First-principles data

tetragonal CaGa$_{2}$Te$_{4}$ (I$\bar{4}$, #82) | r2SCAN+rVV10 | d$_{NN}$(Ga–Te) 2.60 Å | d$_{NN}$(Ca–Te) 3.18 Å
trigonal KCaNdCl$_{6}$ (P$\bar{3}$1c, #163) | r2SCAN+rVV10 | d$_{NN}$(Ca–Cl) 2.73 Å | d$_{NN}$(Nd–Cl) 2.74 Å | d$_{NN}$(K–Cl) 3.11 Å
Hf3Ir2AuAl3 (P-62m) | r2SCAN meta-GGA | d$_{NN}$(Au–Al) 2.62 Å | d$_{NN}$(Ir–Al) 2.67 Å | d$_{NN}$(Hf–Ir) 2.80 Å
tetragonal Sc$_{5}$Cu$_{4}$Ga (P4/mmm, #123) | r2SCAN meta-GGA | d$_{NN}$(Sc–Cu) 2.79 Å | d$_{NN}$(Sc–Ga) 2.89 Å
orthorhombic Y$_{3}$RuIn (Fmmm, #69) | r2SCAN meta-GGA | first-neighbor distance r(In–In) 2.73 Å | d$_{NN}$(Y–Ru) 2.84 Å
monoclinic In$_{5}$GaBr$_{6}$ (C2/m, #12) | r2SCAN+rVV10 | d$_{NN}$(Ga–Br) 3.00 Å | d$_{NN}$(In–Br) 3.07 Å
trigonal La$_{3}$In$_{2}$Ga (P$\bar{3}$m1, #164) | r2SCAN meta-GGA | d$_{NN}$(La–Ga) 3.34 Å | d$_{NN}$(La–In) 3.35 Å
tetragonal Ti$_{2}$Ni$_{2}$Cu$_{2}$InAl (P$\bar{4}$m2, #115) | r2SCAN meta-GGA | d$_{NN}$(Ni–Al) 2.54 Å | d$_{NN}$(Ti–Cu) 2.54 Å | d$_{NN}$(Ti–Ni) 2.54 Å | d$_{NN}$(Cu–In) 2.68 Å
Ba2CaGa2 (R-3m) | r2SCAN meta-GGA | first-neighbor distance r(Ga–Ga) 2.51 Å | d$_{NN}$(Ba–Ga) 3.33 Å | d$_{NN}$(Ca–Ga) 3.74 Å
Mg5O4(OH)2 (P-3m1) | r2SCAN+rVV10 | d$_{NN}$(O–H) 0.96 Å | d$_{NN}$(Mg–O) 2.03 Å
tetragonal Cr$_{2}$Ni$_{9}$Ge (P4/mmm, #123) | r2SCAN meta-GGA | d$_{NN}$(Cr–Ni) 2.49 Å | d$_{NN}$(Ni–Ge) 2.49 Å | first-neighbor distance r(Ni–Ni) 2.49 Å
orthorhombic VMnPd$_{4}$ (Pmmm, #47) | r2SCAN meta-GGA | first-neighbor distance r(Pd–Pd) 2.68 Å | d$_{NN}$(V–Pd) 2.71 Å | d$_{NN}$(Mn–Pd) 2.72 Å